Formula; Symmetry; Method; Remark; Result
SrB₂VO₆; R-3; PBE+U; another spin order may be lower; total spin moment 1.0 μB per formula unit
CaMnSi; P4/nmm; r2SCAN; other calculations of this phase find no net moment; total spin moment per formula unit 2.43 μB
Zr₆MoSb₂; P-62m; r2SCAN; -; total magnetic moment 0.00 μB/formula unit
NpSn3; Pm-3m; HSE06; -; magnetic moment 0.00 μB per formula unit
MnCdAsI; P3m1; PBE; another spin order may be lower; total spin moment per formula unit 4.42 μB
Mg₂LaCo₉; R-3m; LAK; doubtful; total magnetic moment per formula unit 14.13 μB
Mn₄Fe₃Al; Immm; r2SCAN; -; total spin moment 0.00 μB/formula unit
CsKMnCl₄Br₂; I-4m2; LDA; another spin order may be lower; total magnetic moment 3.00 μB per formula unit
Mo₂ZrVSe₈; Pmm2; rVV10; another spin order may be lower; net magnetic moment 0.63 μB/formula unit
Sr₂AlGe₃; Pnma; PBEsol; -; magnetic moment 0.00 μB/formula unit
PrCu₂Sn₂; P4/nmm; SOGGA; other calculations of this phase find no net moment; magnetic moment 2.19 μB/formula unit
La₂HfO₄Cl₂; I4/mmm; HSE06; -; magnetic moment per formula unit 0.00 μB
Sr₂PtInO₆; P2₁/c; r2SCAN; -; total spin moment per formula unit 0.99 μB
Ti₃Zn₂Al₂; Cmmm; r2SCAN; -; net magnetic moment 0.00 μB per formula unit
MnCd₂In₄Pb₂; Cmmm; r2SCAN; -; total magnetic moment 0.00 μB per formula unit
La₄Sb₃As; Pm-3m; r2SCAN+rVV10; -; magnetic moment per formula unit 0.00 μB